First-principles data

r2SCAN meta-GGA gives NiAuGa (space group #63) a Ni 3d contribution to N(EF) in states per eV per Ni atom of 0.54, an Au 5d contribution to N(EF) in states per eV per Au atom of 0.096, a Ga 4s contribution to N(EF) in states per eV per Ga atom of 0.084 and a Ga 4p contribution to N(EF) in states per eV per Ga atom of 0.29.
r2SCAN meta-GGA gives In5Ga2Sn5 (space group C2/m) an In 5s contribution to N(EF) in states per eV per In atom of 0.13, an In 5p contribution to N(EF) in states per eV per In atom of 0.28, a Ga 4s contribution to N(EF) in states per eV per Ga atom of 0.11, a Ga 4p contribution to N(EF) in states per eV per Ga atom of 0.31, a Sn 5s contribution to N(EF) in states per eV per Sn atom of 0.072 and a Sn 5p contribution to N(EF) in states per eV per Sn atom of 0.44.
r2SCAN meta-GGA predicts that Y₃AgAu₂Zn₂In (space group #38) has an Y 4d contribution to N(EF) in states per eV per Y atom of 1.04, an Ag 4d contribution to N(EF) in states per eV per Ag atom of 0.045, an Au 5d contribution to N(EF) in states per eV per Au atom of 0.064, a Zn 3d contribution to N(EF) in states per eV per Zn atom of 0.008, an In 5s contribution to N(EF) in states per eV per In atom of 0.049 and an In 5p contribution to N(EF) in states per eV per In atom of 0.59.
r2SCAN meta-GGA predicts that SrPd2Sb (space group R-3m) has a Sr 4d contribution to N(EF) in states per eV per Sr atom of 0.26, a Pd 4d contribution to N(EF) in states per eV per Pd atom of 0.35, a Sb 5s contribution to N(EF) in states per eV per Sb atom of 0.030 and a Sb 5p contribution to N(EF) in states per eV per Sb atom of 0.61.
r2SCAN meta-GGA predicts that Ca₂Pd₃Ga₄ (space group #64) has a Ca 3d contribution to N(EF) in states per eV per Ca atom of 0.38, a Pd 4d contribution to N(EF) in states per eV per Pd atom of 0.24, a Ga 4s contribution to N(EF) in states per eV per Ga atom of 0.060 and a Ga 4p contribution to N(EF) in states per eV per Ga atom of 0.49.
r2SCAN meta-GGA gives Mg2Pt (space group Pnma) a Pt 5d contribution to N(EF) in states per eV per Pt atom of 0.13.
r2SCAN meta-GGA gives FeCoB (space group #69) a Fe 3d contribution to N(EF) in states per eV per Fe atom of 0.53, a Co 3d contribution to N(EF) in states per eV per Co atom of 0.81 and a B 2p contribution to N(EF) in states per eV per B atom of 0.11.
r2SCAN meta-GGA predicts that Y₆Mg₅Ga (space group #65) has an Y 4d contribution to N(EF) in states per eV per Y atom of 1.58, a Ga 4s contribution to N(EF) in states per eV per Ga atom of 0.018 and a Ga 4p contribution to N(EF) in states per eV per Ga atom of 0.31.
r2SCAN meta-GGA predicts that Zr₂CuAl₃ (space group #8) has a Zr 4d contribution to N(EF) in states per eV per Zr atom of 0.76, a Cu 3d contribution to N(EF) in states per eV per Cu atom of 0.099 and an Al 3p contribution to N(EF) in states per eV per Al atom of 0.13.
r2SCAN meta-GGA gives Sc₂RhGa (space group #123) a Sc 3d contribution to N(EF) in states per eV per Sc atom of 0.51, a Rh 4d contribution to N(EF) in states per eV per Rh atom of 0.55, a Ga 4s contribution to N(EF) in states per eV per Ga atom of 0.043 and a Ga 4p contribution to N(EF) in states per eV per Ga atom of 0.28.
r2SCAN meta-GGA predicts that Ni₈ZnSi₂ (space group #71) has a Ni 3d contribution to N(EF) in states per eV per Ni atom of 0.62, a Zn 3d contribution to N(EF) in states per eV per Zn atom of 0.014 and a Si 3p contribution to N(EF) in states per eV per Si atom of 0.21.
r2SCAN meta-GGA predicts that La₂Pt₃Ge (space group #25) has a La 5d contribution to N(EF) in states per eV per La atom of 0.50, a La 4f contribution to N(EF) in states per eV per La atom of 0.077, a Pt 5d contribution to N(EF) in states per eV per Pt atom of 0.22, a Ge 4s contribution to N(EF) in states per eV per Ge atom of 0.031 and a Ge 4p contribution to N(EF) in states per eV per Ge atom of 0.60.
r2SCAN+rVV10 predicts that Y6Sb3TeSe2 (space group C2/m) has an Y 4d contribution to N(EF) in states per eV per Y atom of 0.59, a Sb 5s contribution to N(EF) in states per eV per Sb atom of 0.004, a Sb 5p contribution to N(EF) in states per eV per Sb atom of 0.097, a Te 5s contribution to N(EF) in states per eV per Te atom of 0.007, a Te 5p contribution to N(EF) in states per eV per Te atom of 0.082 and a Se 4p contribution to N(EF) in states per eV per Se atom of 0.058.
r2SCAN meta-GGA predicts that La₁₂InSn₃ (space group #123) has a La 5d contribution to N(EF) in states per eV per La atom of 1.21, a La 4f contribution to N(EF) in states per eV per La atom of 0.13, an In 5s contribution to N(EF) in states per eV per In atom of 0.014, an In 5p contribution to N(EF) in states per eV per In atom of 0.31, a Sn 5s contribution to N(EF) in states per eV per Sn atom of 0.012 and a Sn 5p contribution to N(EF) in states per eV per Sn atom of 0.27.
r2SCAN meta-GGA predicts that SrFe2Sn2 (space group Pmmn) has a Sr 4d contribution to N(EF) in states per eV per Sr atom of 0.31, a Fe 3d contribution to N(EF) in states per eV per Fe atom of 0.86, a Sn 5s contribution to N(EF) in states per eV per Sn atom of 0.025 and a Sn 5p contribution to N(EF) in states per eV per Sn atom of 0.28.
r2SCAN+rVV10 predicts that RaCaAs₂ (space group #187) has a Ra 6d contribution to N(EF) in states per eV per Ra atom of 0.010, a Ca 3d contribution to N(EF) in states per eV per Ca atom of 0.005, an As 4s contribution to N(EF) in states per eV per As atom of 0.001 and an As 4p contribution to N(EF) in states per eV per As atom of 0.022.